Compound  Symmetry  Method  Result
CsKMoO4  P21/m  r2SCAN  first-neighbor distance r(Mo–O) 1.76 Å; first-neighbor distance r(K–O) 2.66 Å; first-neighbor distance r(Cs–O) 3.04 Å
Al₃Cr₂Sc₄C₃  C2/c, #15  r2SCAN  first-neighbor distance r(Cr–C) 1.99 Å; first-neighbor distance r(Sc–C) 2.24 Å; nearest-neighbour Al–Al distance 2.64 Å
FeBaTeO₆  C2, #5  r2SCAN  first-neighbor distance r(Fe–O) 1.86 Å; first-neighbor distance r(Te–O) 1.89 Å; first-neighbor distance r(Ba–O) 2.69 Å
NpBa₂CsI₈  P2/m, #10  r2SCAN+U  first-neighbor distance r(Np–I) 3.12 Å; first-neighbor distance r(Ba–I) 3.39 Å; first-neighbor distance r(Cs–I) 3.69 Å
ye'elimite (calcium sulfoaluminate)  I4̄3m, #217  r2SCAN  first-neighbor distance r(S–O) 1.48 Å; first-neighbor distance r(Al–O) 1.75 Å; first-neighbor distance r(Ca–O) 2.26 Å
EuZnSn  Pnma  r2SCAN  first-neighbor distance r(Zn–Sn) 2.76 Å; first-neighbor distance r(Eu–Zn) 3.19 Å
stannite-type copper magnesium tin sulfide  -  r2SCAN  first-neighbor distance r(Cu–S) 2.31 Å; first-neighbor distance r(Sn–S) 2.43 Å; first-neighbor distance r(Mg–S) 2.45 Å
36H-silicon carbide  -  r2SCAN  first-neighbor distance r(Si–C) 1.88 Å